First-principles data

Crystal  Symmetry  System  Functional  Remark  Result
LuP3O9  Cc  -  r2SCAN  -  distance to the next valence band 0.00 eV
I4/mcm TlSe(110) on Cm InGa3N4(010) [wurtzite (11-20)]  -  -  r2SCAN+rVV10 with HSE06 band edges  -  valence offset (film less substrate) 0.886 eV; conduction offset (film less substrate) -0.779 eV
Sc4Rh2Ga  R-3m  -  r2SCAN  -  unscreened plasma energy of free electrons 2.96 eV; least unscreened plasma energy over polarisations 2.81 eV; lowest plasmon 13.15 eV; plasmonic quality −ε1/ε2 at 633 nm 0.04; sunlight absorbed by an opaque piece 47 %; daylight through a 10 nm film 36 %
molysite (FeCl3)  R-3  at T = 300 K  r2SCAN+U+rVV10  -  lattice thermal conductivity (a) 4.6 W/(m K); lattice thermal conductivity (b) 4.6 W/(m K); lattice thermal conductivity (c) 0.83 W/(m K)
SnO5S  C2/c  at T = 300 K  r2SCAN  -  cubic forces at classical thermal displacements percent of harmonic 13
amorphous GeTeSe (atomic ratio Ge:Te:Se = 48:13:39)  -  -  r2SCAN with HSE06's shift  a learned potential made the glass  refractive index at 1550 nm 3.867
AgAlSeS  Cc  self-trapped hole  r2SCAN  no self-trapped carrier was found  trapping energy 0.00 eV
Ni5Mg3O8  R-3m  -  GW (G0W0 from r2SCAN)  -  calculated least direct gap 4.25 eV; calculated band gap with spin-orbit coupling 4.18 eV; distance between the two spins' valence tops 0.00 eV; distance between the two spins' conduction bottoms 0.18 eV; quasiparticle weight at valence top 0.71; quasiparticle weight at conduction bottom 0.66
TiSiO4  Pmmm  (001) biaxial strain, ε = -2%  rigid-ion Morse (force field)  -  volume 9.1 Å³ per atom
MoTiGe2Si2  F222  -  PET-OMat-S (machine-learned potential)  -  volume 14.7 Å³ per atom
Cd2Mg2SeS3  C2  -  HISS  -  lowest optical phonon at the zone centre (negative if imaginary) 68.62 cm⁻¹
Hg2SeS  P-4m2  3 + 3 superlattice  Stillinger-Weber (force field)  -  bulk modulus 59 GPa